Computed values

Formula  Space group  Functional  Result
Zr3Ti2Ir3N  P63/mcm  a learned potential, quasi-harmonic to first order, on a structure that the potential relaxed and DFT didn't  average linear thermal expansion coefficient at 300 K (machine-learning potential) 7.6 10⁻⁶/K; average linear CTE (300–1000 K, MLIP) 8.1 10⁻⁶/K; mean Grüneisen constant at 300 K using a machine-learned force field 2.01; constant-volume temperature derivative of pressure at 300 K from a machine-learned force field 4.81 MPa/K; axial thermal expansivity along a at T = 300 K using a machine-learned force field 7.2 10⁻⁶/K; b-axis CTE at 300 K (ML potential) 7.2 10⁻⁶/K
Pd3Ga  I4/mcm  a learned potential, quasi-harmonic to first order, on a structure that the potential relaxed and DFT didn't  average linear thermal expansion coefficient at 300 K (machine-learning potential) 11.5 10⁻⁶/K; average linear CTE (300–1000 K, MLIP) 11.9 10⁻⁶/K; mean Grüneisen constant at 300 K using a machine-learned force field 2.20; constant-volume temperature derivative of pressure at 300 K from a machine-learned force field 6.03 MPa/K; axial thermal expansivity along a at T = 300 K using a machine-learned force field 13.1 10⁻⁶/K; b-axis CTE at 300 K (ML potential) 13.1 10⁻⁶/K
Ho2InGe2  P4/mbm  a learned potential, quasi-harmonic to first order, on a structure that the potential relaxed and DFT didn't  average linear thermal expansion coefficient at 300 K (machine-learning potential) 15.6 10⁻⁶/K; mean Grüneisen constant at 300 K using a machine-learned force field 1.87; constant-volume temperature derivative of pressure at 300 K from a machine-learned force field 3.41 MPa/K; axial thermal expansivity along a at T = 300 K using a machine-learned force field 20.3 10⁻⁶/K; b-axis CTE at 300 K (ML potential) 20.3 10⁻⁶/K; thermal expansion coefficient along the c axis at 300 K from a machine-learned potential 6.2 10⁻⁶/K
Ba2ZnBi2  Ibam  PET-OMAD, quasi-harmonic to first order (on a structure that the potential relaxed and DFT didn't)  average linear thermal expansion coefficient at 300 K (machine-learning potential) 20.5 10⁻⁶/K; axial thermal expansivity along a at T = 300 K using a machine-learned force field 18.8 10⁻⁶/K; b-axis CTE at 300 K (ML potential) 21.8 10⁻⁶/K; thermal expansion coefficient along the c axis at 300 K from a machine-learned potential 20.8 10⁻⁶/K
Cs2LiScBr6  Fm-3m  PET-OMAD, quasi-harmonic to first order (on a structure that the potential relaxed and DFT didn't)  average linear thermal expansion coefficient at 300 K (machine-learning potential) 42.3 10⁻⁶/K; mean Grüneisen constant at 300 K using a machine-learned force field 1.90; axial thermal expansivity along a at T = 300 K using a machine-learned force field 42.3 10⁻⁶/K; b-axis CTE at 300 K (ML potential) 42.3 10⁻⁶/K; thermal expansion coefficient along the c axis at 300 K from a machine-learned potential 42.3 10⁻⁶/K
Sc3SnB  Pm-3m  a learned potential, quasi-harmonic to first order, on a structure that the potential relaxed and DFT didn't  average linear thermal expansion coefficient at 300 K (machine-learning potential) 9.3 10⁻⁶/K; average linear CTE (300–1000 K, MLIP) 10.1 10⁻⁶/K; mean Grüneisen constant at 300 K using a machine-learned force field 1.35; constant-volume temperature derivative of pressure at 300 K from a machine-learned force field 2.44 MPa/K; axial thermal expansivity along a at T = 300 K using a machine-learned force field 9.3 10⁻⁶/K; b-axis CTE at 300 K (ML potential) 9.3 10⁻⁶/K
Li2RhBi  F-43m  a learned potential, quasi-harmonic to first order, on a structure that the potential relaxed and DFT didn't  average linear thermal expansion coefficient at 300 K (machine-learning potential) 16.0 10⁻⁶/K; average linear CTE (300–1000 K, MLIP) 17.2 10⁻⁶/K; mean Grüneisen constant at 300 K using a machine-learned force field 1.59; constant-volume temperature derivative of pressure at 300 K from a machine-learned force field 3.70 MPa/K; axial thermal expansivity along a at T = 300 K using a machine-learned force field 16.0 10⁻⁶/K; b-axis CTE at 300 K (ML potential) 16.0 10⁻⁶/K
SmNbO4  I41/amd  a learned potential, quasi-harmonic to first order, on a structure that the potential relaxed and DFT didn't  average linear thermal expansion coefficient at 300 K (machine-learning potential) 2.6 10⁻⁶/K; average linear CTE (300–1000 K, MLIP) 3.4 10⁻⁶/K; mean Grüneisen constant at 300 K using a machine-learned force field 0.47; constant-volume temperature derivative of pressure at 300 K from a machine-learned force field 0.99 MPa/K; axial thermal expansivity along a at T = 300 K using a machine-learned force field -1.3 10⁻⁶/K; b-axis CTE at 300 K (ML potential) -1.3 10⁻⁶/K
RhTe2  C2/m  PET-OMAD, quasi-harmonic to first order (on a structure that the potential relaxed and DFT didn't)  average linear thermal expansion coefficient at 300 K (machine-learning potential) 11.6 10⁻⁶/K; average linear CTE (300–1000 K, MLIP) 11.9 10⁻⁶/K; mean Grüneisen constant at 300 K using a machine-learned force field 1.66